First-principles data

crystal & space group & system & method & remark & result \\
\hline
cubic RuTaAs & F$\bar{4}$3m, cubic & oxygen on the arsenic site, in the growth that favours it most & r²SCAN with HSE06 band edges & - & formation energy with Fermi level at valence band top (charge 0) 6.00 eV; formation energy with Fermi level at valence band top (charge -2) 7.34 eV; formation energy with Fermi level at valence band top (charge -3) 8.46 eV \\
cubic PtRb$_{2}$Cl$_{6}$ & Fm$\bar{3}$m, cubic & strontium on the rubidium site, in the growth that favours it most & r²SCAN+rVV10 with HSE06 band edges & further charges may be stable & formation energy with Fermi level at valence band top (charge +1) -1.30 eV; formation energy with Fermi level at valence band top (charge 0) 0.80 eV \\
half-Heusler PtTbSb & - & germanium on the antimony site, in the growth that favours it most & r²SCAN with HSE06 band edges & - & formation energy with Fermi level at valence band top (charge 0) 0.54 eV; formation energy with Fermi level at valence band top (charge -1) 0.55 eV \\
cubic HfOS & P2$_{1}$3, cubic & native hafnium interstitial, in the growth that favours it most & r²SCAN with HSE06 band edges & further charges may be stable & formation energy with Fermi level at valence band top (charge +4) -1.80 eV; formation energy with Fermi level at valence band top (charge +3) -0.70 eV; formation energy with Fermi level at valence band top (charge +2) 1.29 eV; formation energy with Fermi level at valence band top (charge +1) 4.18 eV; formation energy with Fermi level at valence band top (charge -1) 11.85 eV; formation energy with Fermi level at valence band top (charge -2) 15.42 eV \\